DFT results

CH3Br (space group Cmc21, #36) was studied in r2SCAN+rVV10, where its electric field gradient V_zz at C equals 5.02 ×10²¹ V/m², its EFG asymmetry parameter η at the C site equals 0.00, its electric field gradient V_zz at Br equals 71.6 ×10²¹ V/m², its EFG asymmetry parameter η at the Br site equals 0.01, its size of the Br NMR quadrupolar coupling C_Q equals 534 MHz and its highest Br NQR frequency equals 267 MHz. Rb2U2VSe6 (space group C2/m, #12) was studied in r2SCAN+rVV10, where its electric field gradient V_zz at Rb equals -5.47 ×10²¹ V/m², its EFG asymmetry parameter η at the Rb site equals 0.10, its size of the Rb NMR quadrupolar coupling C_Q equals 17.7 MHz, its highest Rb NQR frequency equals 8.84 MHz, its electric field gradient V_zz at V equals -2.09 ×10²¹ V/m² and its EFG asymmetry parameter η at the V site equals 0.26. La2Rh4ZnGa3 (space group P-4m2, #115) was studied in r2SCAN meta-GGA, where its electric field gradient V_zz at La equals 0.79 ×10²¹ V/m², its EFG asymmetry parameter η at the La site equals 0.19, its size of the La NMR quadrupolar coupling C_Q equals 3.94 MHz, its highest La NQR frequency equals 0.842 MHz, its electric field gradient V_zz at Zn equals 0.76 ×10²¹ V/m² and its EFG asymmetry parameter η at the Zn site equals 0.00. Within r2SCAN+rVV10, BaAg2Se2 (space group I41/amd) is found to have an electric field gradient V_zz at Ag of -18.9 ×10²¹ V/m², an EFG asymmetry parameter η at the Ag site of 0.15, an electric field gradient V_zz at Ba of 3.43 ×10²¹ V/m², an EFG asymmetry parameter η at the Ba site of 0.00, a size of the Ba NMR quadrupolar coupling C_Q of 19.5 MHz and a highest Ba NQR frequency of 9.77 MHz. Within r2SCAN meta-GGA, La5Co2 (space group C2/c) is found to have an electric field gradient V_zz at Co of 11.2 ×10²¹ V/m², an EFG asymmetry parameter η at the Co site of 0.13, a size of the Co NMR quadrupolar coupling C_Q of 114 MHz and a highest Co NQR frequency of 24.4 MHz. Within r2SCAN+rVV10, C16H14N2NiO5 (space group P-1, #2) is found to have an electric field gradient V_zz at Ni of 3.89 ×10²¹ V/m², an EFG asymmetry parameter η at the Ni site of 0.71, a size of the Ni NMR quadrupolar coupling C_Q of 15.2 MHz and a highest Ni NQR frequency of 8.24 MHz. K2Pb3(CO3)3F2 (space group P63/mmc, #194) was studied in r2SCAN+rVV10, where its electric field gradient V_zz at K equals -2.42 ×10²¹ V/m², its EFG asymmetry parameter η at the K site equals 0.00, its size of the K NMR quadrupolar coupling C_Q equals 3.53 MHz, its highest K NQR frequency equals 1.77 MHz, its electric field gradient V_zz at F equals 7.09 ×10²¹ V/m² and its EFG asymmetry parameter η at the F site equals 0.00. Na2Ca2Ta3O10 (space group I4/mmm, #139) was studied in r2SCAN meta-GGA, where its electric field gradient V_zz at Na equals -1.09 ×10²¹ V/m², its EFG asymmetry parameter η at the Na site equals 0.00, its size of the Na NMR quadrupolar coupling C_Q equals 2.74 MHz, its highest Na NQR frequency equals 1.37 MHz, its electric field gradient V_zz at Ca equals 0.57 ×10²¹ V/m² and its EFG asymmetry parameter η at the Ca site equals 0.00. Ba2PAt (space group R-3m, #166) was studied in r2SCAN+rVV10, where its electric field gradient V_zz at Ba equals 3.34 ×10²¹ V/m², its EFG asymmetry parameter η at the Ba site equals 0.00, its size of the Ba NMR quadrupolar coupling C_Q equals 19.0 MHz, its highest Ba NQR frequency equals 9.52 MHz, its electric field gradient V_zz at P equals 1.16 ×10²¹ V/m² and its EFG asymmetry parameter η at the P site equals 0.00. Within r2SCAN meta-GGA, CaSc2Cu3 (space group P4/mmm, #123) is found to have an electric field gradient V_zz at Ca of -2.40 ×10²¹ V/m², an EFG asymmetry parameter η at the Ca site of 0.00, a size of the Ca NMR quadrupolar coupling C_Q of 2.36 MHz, a highest Ca NQR frequency of 0.507 MHz, an electric field gradient V_zz at Sc of 1.43 ×10²¹ V/m² and an EFG asymmetry parameter η at the Sc site of 0.00. Within r2SCAN+rVV10, CsY10C4I18 (space group P-1, #2) is found to have an electric field gradient V_zz at Cs of -2.54 ×10²¹ V/m², an EFG asymmetry parameter η at the Cs site of 0.44, a size of the Cs NMR quadrupolar coupling C_Q of 0.210 MHz and a highest Cs NQR frequency of 0.044 MHz. Within r2SCAN+rVV10, SnReO4Cl (space group Pmn21, #31) is found to have an electric field gradient V_zz at Cl of 8.47 ×10²¹ V/m², an EFG asymmetry parameter η at the Cl site of 0.57, a size of the Cl NMR quadrupolar coupling C_Q of 16.7 MHz and a highest Cl NQR frequency of 8.81 MHz.